HSE gives orthorhombic MgCrO$_{3}$ (Cmcm, orthorhombic) (remark: another spin order may be lower) a magnetic moment of 2.0 μB per formula unit. PBE+U gives inverse spinel NiCo$_{2}$O$_{4}$ (Imma, orthorhombic) (remark: other calculations of this phase find no net moment) a total magnetic moment per formula unit of 4.00 Bohr magnetons. r²SCAN+rVV10 gives orthorhombic Bi$_{2}$VO$_{5}$ (Ama2, orthorhombic) a net magnetic moment of 0.33 μB per formula unit. r²SCAN+U predicts that monoclinic Ba$_{4}$Mo$_{3}$O$_{10}$ (C2/m, monoclinic) has a magnetic moment of 0.00 μB per formula unit. LDA gives cubic TaPtCoZn (F$\bar{4}$3m, cubic) (remark: not the ground state) a total magnetic moment per formula unit of 0.62 Bohr magnetons. OFR2 gives tetragonal VFe$_{6}$Ir (P4/mmm, tetragonal) (remark: doubtful; another spin order may be lower) a total magnetic moment per formula unit of 13.43 μB. r²SCAN gives cubic ReAs (P2$_{1}$3, cubic) a magnetic moment per formula unit of 0.00 μB. r²SCAN+rVV10 predicts that BiAlBr6 (P-1) has a magnetic moment per formula unit of 0.00 μB. LDA predicts that cubic Co$_{4}$MnFe$_{3}$ (Im$\bar{3}$m, cubic) has a magnetic moment of 18.41 μB/formula unit. r²SCAN predicts that rhombohedral RuIr (R$\bar{3}$m, rhombohedral) has a magnetic moment of 0.00 μB/formula unit. GGA-PBEsol predicts that tetragonal GdMn$_{2}$Si$_{2}$ (I4/mmm, tetragonal) (remark: another spin order may be lower) has a total spin moment of 10.32 μB per formula unit. r²SCAN+rVV10 gives monoclinic Sc$_{4}$OSe$_{5}$ (C2/m, monoclinic) a magnetic moment per formula unit of 0.00 μB. PBE+U gives trigonal Na$_{5}$V$_{2}$O$_{6}$ (P$\bar{3}$1m, trigonal) (remark: another spin order may be lower) a net moment of 2.98 μB/formula unit. r²SCAN gives tetragonal Pd$_{2}$CdTl (P4/mmm, tetragonal) a magnetic moment of 0.00 μB per formula unit. r²SCAN+rVV10 predicts that trigonal InGaS$_{3}$ (P31c, trigonal) has a magnetic moment per formula unit of 0.00 μB. GGA-PBEsol gives monoclinic CuWO$_{3}$F$_{2}$ (P2$_{1}$/m, monoclinic) (remark: other calculations of this phase find no net moment) a total spin moment per formula unit of 1.00 μB. r²SCAN gives CaMnSi (I4/mmm) a total magnetic moment of 0.00 μB/formula unit. r²SCAN gives rhombohedral AlNb$_{3}$(PO$_{4}$)$_{6}$ (R3, rhombohedral) a magnetic moment of 0.00 μB per formula unit. r²SCAN gives orthorhombic SrInGa (Pnma, orthorhombic) a total magnetic moment per formula unit of 0.00 μB. r²SCAN gives SrTeS3 (P212121, No. 19) a total spin moment of 0.00 μB/formula unit. r²SCAN gives orthorhombic MgB (Cmcm, orthorhombic) a net moment per formula unit of 0.00 μB. r²SCAN gives LiSbN2 (R-3m) a magnetic moment of 0.00 μB per formula unit. r²SCAN+rVV10 gives Y8ZrN6 (R-3) a total magnetic moment of 0.00 μB/formula unit. r²SCANh predicts that orthorhombic TaON (Pca2$_{1}$, orthorhombic) has a magnetic moment of 0.00 μB/formula unit. GGA-PBEsol gives NaSrNb3Te3O18 (P-3m1) a net magnetic moment of 0.00 μB per formula unit. GGA-PBE predicts that tetragonal Li$_{2}$Ba$_{3}$Ag$_{2}$Au$_{2}$ (I4/mmm, tetragonal) has a total spin moment per formula unit of 0.00 μB. r²SCAN gives 1T-CrTe$_{2}$ a total magnetic moment of 2.57 μB/formula unit. r²SCAN+U predicts that orthorhombic Ba$_{3}$FeO$_{5}$ (Fmmm, orthorhombic) (remark: the magnetic order is undecided) has a total spin moment of 4.00 μB per formula unit. GGA-PBEsol gives FeNi3Ge4 (Pm) (remark: the magnetic order is undecided) a total magnetic moment of 0.00 μB per formula unit. optB86b-vdW+SOC gives NpAsS (P4/nmm) (remark: another spin order may be lower) a total magnetic moment per formula unit of 3.08 μB. r²SCAN+rVV10 predicts that orthorhombic ZrS$_{2}$ (Pnma, orthorhombic) has a magnetic moment of 0.00 μB per formula unit. r²SCAN predicts that Ba2DyCu3O6 (P4/mmm, No. 123) (remark: 4f moments left out) has a magnetic moment per formula unit of 0.00 μB.